WMoTe$_2$S$_2$ (P$\bar{6}$m2, no. 187) by r2SCAN+rVV10 → centroid of the phonon DOS 214 cm⁻¹, Debye temperature from the mean phonon frequency 411 K, width of the widest forbidden frequency range between phonon bands 54 cm⁻¹, zero-point energy 39.8 meV/atom, constant-volume specific heat capacity at 298 K 0.225 J/g·K
Ti$_6$CN (P$\bar{3}$1c, no. 163) by r²SCAN → centroid of the Ti-projected phonon DOS 229 cm⁻¹, centroid of the C-projected phonon DOS 549 cm⁻¹, centroid of the N-projected phonon DOS 517 cm⁻¹
Cr2S3 (P21/m) by r²SCAN → centroid of the Cr-projected phonon DOS 226 cm⁻¹, centroid of the S-projected phonon DOS 271 cm⁻¹
CrP$_4$ (C2/c, no. 15) by r²SCAN → centroid of the phonon DOS 321 cm⁻¹, Debye temperature from the mean phonon frequency 615 K, width of the widest forbidden frequency range between phonon bands 41 cm⁻¹, zero-point energy 59.6 meV/atom, constant-volume specific heat capacity at 298 K 0.575 J/g·K
KBiW$_2$O$_8$ (C2/c, no. 15) by r²SCAN → centroid of the K-projected phonon DOS 107 cm⁻¹, centroid of the Bi-projected phonon DOS 93 cm⁻¹, centroid of the W-projected phonon DOS 198 cm⁻¹, centroid of the O-projected phonon DOS 443 cm⁻¹
Li2SrTa2O7 (Cmcm) by r²SCAN → centroid of the Li-projected phonon DOS 341 cm⁻¹, centroid of the Sr-projected phonon DOS 137 cm⁻¹, centroid of the Ta-projected phonon DOS 182 cm⁻¹, centroid of the O-projected phonon DOS 427 cm⁻¹
BaSr$_3$Te$_4$ (Pm$\bar{3}$m, no. 221) by r2SCAN+rVV10 → centroid of the Ba-projected phonon DOS 95 cm⁻¹, centroid of the Sr-projected phonon DOS 99 cm⁻¹, centroid of the Te-projected phonon DOS 87 cm⁻¹
Rb2Ni(H2P2O7)2·2H2O (P-1) by r2SCAN+U → centroid of the Rb-projected phonon DOS 71 cm⁻¹, centroid of the Ni-projected phonon DOS 214 cm⁻¹, centroid of the H-projected phonon DOS 1631 cm⁻¹, centroid of the P-projected phonon DOS 634 cm⁻¹, centroid of the O-projected phonon DOS 498 cm⁻¹
6H-ZnSe (P6$_3$mc, no. 186) by r²SCAN → centroid of the Zn-projected phonon DOS 146 cm⁻¹, centroid of the Se-projected phonon DOS 162 cm⁻¹
CsCl-type LaTl (Pm$\bar{3}$m, no. 221) by r²SCAN → centroid of the La-projected phonon DOS 81 cm⁻¹, centroid of the Tl-projected phonon DOS 55 cm⁻¹
K2Pd3S4 (Fddd) by r²SCAN → centroid of the K-projected phonon DOS 83 cm⁻¹, centroid of the Pd-projected phonon DOS 148 cm⁻¹, centroid of the S-projected phonon DOS 249 cm⁻¹
pyrochlore Lu2V2O7 (Fd-3m) by r2SCAN+U → centroid of the Lu-projected phonon DOS 106 cm⁻¹, centroid of the V-projected phonon DOS 272 cm⁻¹, centroid of the O-projected phonon DOS 414 cm⁻¹
GaAlSb$_2$ (R3m, no. 160) by r2SCAN+rVV10 → centroid of the Ga-projected phonon DOS 162 cm⁻¹, centroid of the Al-projected phonon DOS 282 cm⁻¹, centroid of the Sb-projected phonon DOS 125 cm⁻¹
AgInTeSe (R3m, no. 160) by r2SCAN+rVV10 → centroid of the Ag-projected phonon DOS 88 cm⁻¹, centroid of the In-projected phonon DOS 102 cm⁻¹, centroid of the Te-projected phonon DOS 113 cm⁻¹, centroid of the Se-projected phonon DOS 123 cm⁻¹
NiSiF6 (R-3) by r2SCAN+U → centroid of the Ni-projected phonon DOS 230 cm⁻¹, centroid of the Si-projected phonon DOS 566 cm⁻¹, centroid of the F-projected phonon DOS 375 cm⁻¹
Sn$_2$GeF$_6$ (P$\bar{1}$, no. 2) by r²SCAN → centroid of the Sn-projected phonon DOS 116 cm⁻¹, centroid of the Ge-projected phonon DOS 177 cm⁻¹, centroid of the F-projected phonon DOS 235 cm⁻¹
In$_2$AlAsSe$_3$ (Cm, no. 8) by r2SCAN+rVV10 → centroid of the In-projected phonon DOS 123 cm⁻¹, centroid of the Al-projected phonon DOS 307 cm⁻¹, centroid of the As-projected phonon DOS 175 cm⁻¹, centroid of the Se-projected phonon DOS 140 cm⁻¹
K$_4$U$_3$MoO$_{12}$ (I4/mmm, no. 139) by r2SCAN+U → centroid of the phonon DOS 261 cm⁻¹, Debye temperature from the mean phonon frequency 501 K, width of the widest forbidden frequency range between phonon bands 0 cm⁻¹, zero-point energy 48.5 meV/atom, constant-volume specific heat capacity at 298 K 0.368 J/g·K
half-Heusler ScPdBi (F$\bar{4}$3m, no. 216) by r²SCAN → centroid of the Sc-projected phonon DOS 188 cm⁻¹, centroid of the Pd-projected phonon DOS 128 cm⁻¹, centroid of the Bi-projected phonon DOS 99 cm⁻¹
FeSbTe (P21/c) by r²SCAN → centroid of the phonon DOS 162 cm⁻¹, Debye temperature from the mean phonon frequency 311 K, width of the widest forbidden frequency range between phonon bands 26 cm⁻¹, zero-point energy 30.1 meV/atom, constant-volume specific heat capacity at 298 K 0.232 J/g·K
AgMnCrS$_4$ (Imma, no. 74) by r²SCAN → centroid of the Ag-projected phonon DOS 96 cm⁻¹, centroid of the Mn-projected phonon DOS 215 cm⁻¹, centroid of the Cr-projected phonon DOS 229 cm⁻¹, centroid of the S-projected phonon DOS 260 cm⁻¹
L12 YPd$_3$ by r²SCAN → centroid of the Y-projected phonon DOS 147 cm⁻¹, centroid of the Pd-projected phonon DOS 120 cm⁻¹
stannite-type Cu$_2$FeSnSe$_4$ by r²SCAN → centroid of the phonon DOS 144 cm⁻¹, Debye temperature from the mean phonon frequency 276 K, width of the widest forbidden frequency range between phonon bands 17 cm⁻¹, zero-point energy 26.7 meV/atom, constant-volume specific heat capacity at 298 K 0.308 J/g·K
NdEr3S6 (P21/m) by r²SCAN → centroid of the Nd-projected phonon DOS 111 cm⁻¹, centroid of the Er-projected phonon DOS 106 cm⁻¹, centroid of the S-projected phonon DOS 238 cm⁻¹